Simulation summary

We ran MACE-MPA-0 (machine-learned potential) on δ3-molybdenum mononitride and found that its volume of the conventional unit cell (16 atoms) is 159.2 Å³.
When demicheleite-(I) (bismuth sulfoiodide) is calculated with MS2, the unit cell volume (12 atoms) is 382.8 Å³ and the volume per atom is 31.90 Å³.
We ran DFT-r2SCAN on In₂Y₄Se₇ [P2₁/m, #11] and found that its unit cell volume is 751.1 Å³, its number of formula units Z is 2 and its volume per atom is 28.89 Å³.
We ran PET-OMat-S (machine-learned potential) on CoIr₅Ta₂ [Amm2, #38] and found that its cell volume V (Z = 2) is 235.4 Å³.
We ran DFT-r2SCAN on Y2IrAu [Fm-3m] and found that its volume of the conventional unit cell (16 atoms) is 342.2 Å³.
When Fe₂ZnGeN₄ [Pmn2₁, #31] is calculated with DFT-r2SCAN, the cell volume (16 atoms) is 181.9 Å³ and the volume per atom is 11.37 Å³.
When GaInPAs [Cm, #8] is calculated with PET-MAD-S 1.6 (machine-learned potential), the unit cell volume (16 atoms) is 386.5 Å³.
We ran PBE0 on PbCl2-type thorium disulfide and found that its conventional cell volume (Z = 4) is 267.8 Å³.
We ran DFT-PBE on Pb₂SnSiO₈ [P2, #3] and found that its volume of the conventional unit cell (12 atoms) is 149.1 Å³ and its volume per atom is 12.43 Å³.
When CdZnGeO4 [P2/m] is calculated with DFT-PBEsol, the volume of the unit cell is 150.2 Å³ and the number of formula units Z is 2.
When Cu₃LaLi₄F₁₂ [Im3̄, #204] is calculated with r²SCAN+U, the volume of the unit cell (40 atoms) is 409.6 Å³ and the volume per atom is 10.24 Å³.
We ran r²SCAN+rVV10 on ZnBe₃Ta₂ [R3̄m, #166] and found that its unit-cell volume (hexagonal axes) is 219.1 Å³ and its number of atoms in the cell is 18.
We ran DFT-r2SCAN on Zn₂CdSTeSe [I2₁2₁2₁, #24] and found that its volume of the unit cell (Z = 4) is 548.5 Å³.
When Co₄Cu₃CaO₁₂ [Im3̄, #204] is calculated with DFT-r2SCAN, the cell volume (Z = 2) is 352.0 Å³ and the volume per atom is 8.800 Å³.
We ran rVV10 on Cd₄AtI₇ [Cm, #8] and found that its volume of the conventional unit cell is 886.2 Å³, its number of atoms in the cell is 24 and its volume per atom is 36.92 Å³.
We ran PET-OMAD-S (machine-learned potential) on MgCdHgSe3 [P-4m2] and found that its cell volume V is 331.9 Å³, its number of atoms in the cell is 12 and its volume per atom is 27.66 Å³.
When ordered LuW₀.₅Mo₀.₅ [P4mm, #99] is calculated with MACE-MPA-0 (machine-learned potential), the cell volume is 85.29 Å³ and the number of atoms in the cell is 4.
We ran DFT-r2SCAN on TaSeS [P63mc] and found that its unit cell volume (Z = 4) is 259.6 Å³.
When MgPt2Ga2 [Pmmn] is calculated with DFT-PBEsol, the unit cell volume is 165.8 Å³ and the number of atoms in the cell is 10.
We ran PW91 on bcc vanadium and found that its unit cell volume is 27.11 Å³ and its number of atoms in the cell is 2.
When Cs₂SrC₂O₆ [R3̄m, #166] is calculated with rev-vdW-DF2, the volume of the conventional unit cell (hexagonal axes, Z = 3) is 565.3 Å³.
When In₃CuTi₅ [P6₃/mcm, #193] is calculated with DFT-PBE, the volume of the conventional unit cell is 329.9 Å³ and the number of atoms in the cell is 18.
We ran optB88-vdW on AgN₂Te [P1̄, #2] and found that its unit-cell volume is 213.1 Å³ and its number of formula units Z is 2.
When tin selenide [P6̄m2, #187] is calculated with MS1, the conventional cell volume (2 atoms) is 54.20 Å³.